When the (100) TlSbF6 surface [No. 12] (3.8-Å-thick slab) is calculated with GGA-PBEsol, the surface electron affinity is 4.10 eV.

We ran HSE on the (001) Sr2BN2F surface [No. 62] (Sr-terminated, with N beneath, from the bulk band edges) and found that its surface electron affinity is 1.17 eV.

When the (100) surface of SrGa2O4 [Ama2] (ending in SrO over GaO, from the bulk band edges) is calculated with HSE, the surface electron affinity is 2.52 eV.

When the (010) B-type Tb2Si2O7 surface (terminated by O (out of 3 O), with O, 2 O (out of 3 O) and Si beneath, from the bulk band edges) is calculated with r²SCAN (remark: 4f levels left out), the surface electron affinity is 2.20 eV.

We ran r²SCAN on the (010) surface of Cu3V2O8 [P21/c] (ending in O (out of CuO) over Cu (out of CuO), O, V, CuO4, V, O and CuO, from the bulk band edges) and found that its surface electron affinity is 5.27 eV.

In the lab, HgTe (F-43m) shows a surface electron affinity of 5.5 eV. We ran r2SCAN+rVV10 on the (11-20) HgTe surface [No. 154] (Te-terminated, with 2 Hg (out of 3 Hg) and Te beneath, from the bulk band edges) and found that its surface electron affinity is 4.47 eV.

When the (111) RuGa3 surface [No. 136] (terminated by a half layer of Ga, with Ga beneath, from the bulk band edges) is calculated with r²SCAN, the surface electron affinity is 4.00 eV.

When the (11-20) SrPtWO6 surface [No. 149] (5.2-Å-thick slab) is calculated with r²SCAN (remark: doubtful: a missing or small moment may come from starting with too little spin, or none), the surface electron affinity is 5.89 eV.

When the (001) surface of NiWO4 [P21/c] (5.0 Å film) is calculated with GGA-PBEsol, the surface electron affinity is 5.71 eV.

We ran DFT-LDA on a (11-20) film of RbScS2 (about 10 Å thick, with Cs for the outermost Rb) and found that its electron affinity is 2.69 eV.

When the (001) surface of C8H12MgN2O8 [P21/c] (ending in half a plane of O over H, 2 H, O, C, CHO, CH2N, MgC2O2, CH2N, CHO, C, O, 2 H, H, 2 O and H, from the bulk band edges) is calculated with HSE, the surface electron affinity is 2.14 eV.

When the (001) facet of Zn2MoO4(SeO3) [No. 4] (OSe-terminated, with 2 O beneath, from the bulk band edges) is calculated with HSE, the surface electron affinity is 3.06 eV.

When the (101) SbAsS3 surface [No. 62] (S-terminated, with S beneath, from the bulk band edges) is calculated with r2SCAN+rVV10, the surface electron affinity is 4.48 eV.

When the (100) surface of Sr4BiTe2Br [I4/mmm] (9.9 Å film) is calculated with HSE, the surface electron affinity is 2.14 eV.

When the (110) CdZn3Se4 surface [No. 215] (CdZnSe2-terminated, with Se beneath, from the bulk band edges) is calculated with r²SCAN, the surface electron affinity is 4.33 eV.

We ran r²SCAN on the (110) Mg3CdS4 surface [No. 215] (Mg2S2-terminated, with MgCdS2 beneath, from the bulk band edges) and found that its surface electron affinity is 3.35 eV.